Computed values

- AsB₂In₃Sb₄ in Imm2, No. 44: DFT-r2SCAN unit-cell volume (Z = 2) 529.4 Å³, volume per atom 26.47 Å³
- FeCu2 in P21/m: DFT-PBEsol (remark: not the ground state) unit-cell volume 68.14 Å³, number of atoms in the cell 6
- Cu3Au-type Ir₃V: DFT-PBEsol unit-cell volume (4 atoms) 54.63 Å³
- MgO₂Zn in Pmmn, No. 59: optB88-vdW unit-cell volume 78.87 Å³, number of formula units Z 2, volume per atom 9.858 Å³
- Zr2N in P42/mnm: DFT (LDA) unit-cell volume 92.54 Å³, number of atoms in the cell 6
- Co₃F₆O₆Sb₄ in R3, No. 146: r²SCAN+U unit-cell volume (hexagonal axes, Z = 3) 819.7 Å³
- Au₂Co₃Ta₂ in R-3m, No. 166: BEEF-vdW unit-cell volume (hexagonal axes) 323.7 Å³, number of formula units Z 3
- TaVGeC in P63mc: DFT-r2SCAN unit-cell volume (Z = 2) 103.9 Å³
- W3TiC4 in Amm2: DFT-r2SCAN unit-cell volume 167.5 Å³, number of formula units Z 2
- AcLa₃ in I4/mmm, No. 139: DFT-r2SCAN unit-cell volume (8 atoms) 313.7 Å³
- Pr₂PtSi₃ in P6/mmm, No. 191: r²SCAN+rVV10 unit-cell volume (12 atoms) 254.0 Å³, volume per atom 21.17 Å³
- HfO₄Zn₂ in C2/m, No. 12: DFT-HSE06 unit-cell volume 180.8 Å³, number of atoms in the cell 14, volume per atom 12.91 Å³
- Al₃LiNi₂ in P-3m1, No. 164: DFT-r2SCAN unit-cell volume (Z = 1) 72.78 Å³, volume per atom 12.13 Å³
- AuBiCa₂ in P2₁/m, No. 11: r²SCAN+rVV10 unit-cell volume 224.0 Å³, number of atoms in the cell 8
- Al₃Ga₂Sb₅ in I-4m2, No. 119: DFT-PBE unit-cell volume 603.3 Å³, number of formula units Z 2
- Sb4BNAs4 in I-4: DFT-PBEsol unit-cell volume (20 atoms) 432.6 Å³, volume per atom 21.63 Å³